First-principles data

formula & symmetry & system & method & remark & result \\
\hline
PaK$_{3}$Ge$_{2}$O$_{8}$ & #164 & - & r²SCAN & - & average volume per atom 16.3 Å³ per atom \\
La$_{4}$Al$_{2}$O$_{9}$ (lanthanum aluminum oxide) & #14 & silicon on the aluminum site, lattice site 4e (0.15, 0.19, 0.62), growth environment where the defect forms most readily & r2SCAN with HSE06 band edges & further charges may be stable & ΔE$_{f}$(q = +1) with the Fermi energy at the VBM -4.23 eV \\
BaNi$_{2}$Si$_{2}$ (barium nickel silicide) & #63 & - & r²SCAN & - & incompressibility 69 GPa \\
ZrTiPt2Si2 & P-4m2 & -0.8% biaxial strain in the (100) plane & MACE-MPA-0+D3(BJ) (machine-learned potential) & - & average volume per atom 17.5 Å³ per atom \\
CsTh$_{3}$Te$_{6}$ (cesium thorium telluride) & #162 & - & r2SCAN+rVV10 & - & average volume per atom 48.7 Å³ per atom \\
Ga3AlBP5 & R3m & - & PET-MAD-S 1.6 (machine-learned potential) & - & wavenumber of the lowest-lying optical phonon at the Brillouin zone centre (negative if imaginary) 64.72 1/cm \\
C17H15CuNO4 & P-1 & - & HSE & - & maximum absolute site-projected moment within Cu spheres 0.76 μB \\
Dy$_{3}$InS$_{6}$ (dysprosium indium sulfide) & #58 & - & r²SCAN & - & elastic tensor component C$_{44}$ 42.9 GPa; elastic tensor component C$_{55}$ 41.9 GPa; elastic tensor component C$_{66}$ 40.0 GPa \\
C16H14K2N6O5 & C2 & - & r2SCAN+rVV10 and r2SCAN & - & position of the strongest Raman peak 101 1/cm; percent of the area under the Raman spectrum due to the strongest band 10; Raman efficiency of the strongest peak 100 ×10⁻⁹ per cm per sr; total Raman scattering efficiency S 1000 ×10⁻⁹ per cm per sr; average electronic permittivity ε$_{el}$ 2.68 \\
Tc3Mn on amorphous HfO2 & - & - & r2SCAN with HSE06 band edges & a learned potential made the glass; doubtful & Φ$_{Bp}$ 3.787 eV \\
AgMg2InTe4 & I-42m & holes & HSE06+SOC & - & highest power factor normalised by the relaxation time at 300 K 6.8 ×10¹⁰ W/(m K² s); highest power factor normalised by the relaxation time at 600 K 19 ×10¹⁰ W/(m K² s); highest power factor normalised by the relaxation time at 900 K 33 ×10¹⁰ W/(m K² s) \\
gold(001) on top of tungsten trioxide ($\bar{1}$01) & - & - & r2SCAN+rVV10 with HSE06 band edges & - & Φ$_{Bn}$ 0.10 eV \\
LiBa2OsN4 & P21/m & - & r²SCAN & - & absolute local spin moment on Os including SOC 0.16 μB \\
Si$_{2}$N$_{2}$O & #36 & hydrogen-phosphorus pair (H$_{i}$–P$_{Si}$) & HSE & - & metastable (+/0) donor level above the valence band 1.79 eV; metastable (+/0) donor level below the conduction band 4.82 eV; metastable (0/−) acceptor level above the valence band 5.58 eV; metastable (0/−) acceptor level below the conduction band 1.03 eV; metastable (−/2−) double acceptor level above the valence band 4.92 eV; metastable (−/2−) double acceptor level below the conduction band 1.68 eV \\
AgCdPO$_{4}$ & #82 & - & GGA-PBEsol & - & wavenumber of the lowest-lying optical phonon at the Brillouin zone centre (negative if imaginary) 46.23 1/cm; mean electronic dielectric constant ε$_{∞}$ 3.287; mean long-wavelength refractive index 1.813; optical anisotropy Δn (n$_{e}$ − n$_{o}$) -0.040 \\
ErFeC2 & Amm2 & - & r²SCAN & - & incompressibility 163 GPa \\
SnMg$_{2}$SiP$_{4}$(001) surface & #82 & top layer a half-occupied layer of P, then MgSn, from the bulk band edges & r²SCAN & - & surface ionization potential (IP) 5.77 eV \\
BaIr$_{2}$GaAs (barium iridium gallium arsenide) & #107 & - & r²SCAN & - & electrical resistivity along the a axis at 300 K 36 μΩ-cm; ρ$_{c}$(300 K) 16 μΩ-cm \\
BiMnIn$_{2}$S$_{6}$ (bismuth manganese indium sulfide) & #11 & - & r2SCAN+rVV10 & - & phonon cutoff frequency 409 1/cm; highest LO phonon frequency at Γ 398 1/cm \\
X2-Sc$_{2}$SiO$_{5}$ & - & - & harmonic phonons in HSE06 (as a correction to r2SCAN's) & - & average vibrational frequency calculated with the HSE06 hybrid functional 445 1/cm; harmonic ZPVE at the HSE06 level 82.7 meV atom⁻¹; lowest phonon frequency at cell-doubling wavevectors (HSE06, negative if imaginary) 79 1/cm; highest phonon wavenumber from the HSE06 hybrid functional 1054 1/cm; one-dimensional root-mean-square displacement of oxygen at 0 K (HSE06) 0.0561 angstrom; ⟨F⟩_O (HSE06) 285 N/m \\
intermetallic Hf$_{3}$Zr$_{2}$Co$_{2}$ & #12 & - & r²SCAN & - & saturation magnetic polarisation J$_{s}$ 0.13 T; spin polarisation at the Fermi level -3 % \\
Cd$_{2}$Si$_{2}$AsP$_{3}$ & #5 & - & r2SCAN+rVV10 & - & enthalpy of formation -0.25 eV atom⁻¹ \\
Ru2ZrSi & Fm-3m & temperature: 300 & r²SCAN & - & largest principal value of the r2SCAN BTE lattice thermal conductivity tensor at 300 K 16.15 W/(m·K); isotopically pure average lattice thermal conductivity at 300 K (r2SCAN, BTE) 18.36 W/(m·K); Γ$_{4ph}$/Γ$_{total}$ of heat-carrying phonons at 300 K (r2SCAN, BTE) 6.6 %; cutoff MFP giving half of the total lattice thermal conductivity at 300 K by the BTE with the r2SCAN meta-GGA 21.9 nm; aa component of the lattice thermal conductivity tensor at 300 K (BTE with r2SCAN force constants) 16.15 W/(m·K); r2SCAN lattice thermal conductivity κ$_{L}$ in the b direction at 300 K from the phonon Boltzmann equation 16.15 W/(m·K) \\
Mn$_{2}$LiKSi$_{4}$O$_{12}$ & #12 & 300 K & r2SCAN+U & - & phonon thermal conductivity 5.8 W/(m·K); isotope-pure lattice thermal conductivity (LTC) 5.8 W/(m·K); polycrystalline lattice thermal conductivity (100 nm grain size) 5.2 W/(m·K); lattice thermal diffusivity 2.5 mm²/s; constant-volume heat capacity 2.33 MJ/(m³ K); anharmonic linewidth/frequency (heat-capacity-weighted, %) 3.4 \\
ZrGa2 & Cmmm & - & r²SCAN & - & electric field gradient V$_{zz}$ at Zr 2.65 ×10²¹ V/m²; η$_{Q}$(Zr) 0.26; Zr NQCC (absolute value) 11.3 MHz; position of the highest-frequency peak in the zirconium NQR spectrum 3.33 MHz \\
intermetallic Ni$_{3}$PdPt & #12 & - & r²SCAN & - & absolute local spin moment on Ni including SOC 0.91 μB; absolute local spin moment on Pd including SOC 0.23 μB; absolute local spin moment on Pt including SOC 0.32 μB; total spin magnetic moment with spin-orbit coupling 3.04 μB per formula unit \\
TiCs$_{2}$Br$_{2}$F$_{4}$ & #139 & - & r2SCAN+rVV10 & - & distance to the convex hull 34 meV atom⁻¹; atomisation energy per atom 4.40 eV atom⁻¹; ρ$_{calc}$ 4.20 g/cc \\
LaSi on InAlAs2(110) & - & - & r²SCAN & - & specific interfacial energy -0.53 J m⁻² \\
NpBr4 & C2/m & - & r2SCAN+rVV10 & - & average volume per atom 33.6 Å³ per atom \\
Sc4MnZn & P-1 & - & r²SCAN & - & 3d-projected electron count per Sc site in the occupied bands 2.0; occupied Sc 3d band centre relative to E$_{F}$ -1.13 eV; 3d-projected electron count per Mn site in the occupied bands 5.6; occupied Mn 3d band centre relative to E$_{F}$ -2.88 eV; 3d-projected electron count per Zn site in the occupied bands 9.9; occupied Zn 3d band centre relative to E$_{F}$ -7.17 eV \\
In$_{2}$AlGaO$_{6}$ (indium aluminum gallium oxide) & #8 & - & MACE-MPA-0+D3(BJ) (machine-learned potential) & - & modulus of rigidity (Hill average) 43.40 GPa; modulus of elasticity (Hill average) 109.4 GPa; maximum zone-centre vibrational frequency of the computational cell 762.4 1/cm; Poisson's ratio (Voigt–Reuss–Hill average) 0.261 \\
GdPoCl & #129 & - & r2SCAN+rVV10 & - & electric field gradient V$_{zz}$ at Gd -1.69 ×10²¹ V/m²; η$_{Q}$(Gd) 0.02; Gd NQCC (absolute value) 52.0 MHz; position of the highest-frequency peak in the gadolinium NQR spectrum 26.0 MHz; electric field gradient V$_{zz}$ at Po -15.9 ×10²¹ V/m²; η$_{Q}$(Po) 0.01 \\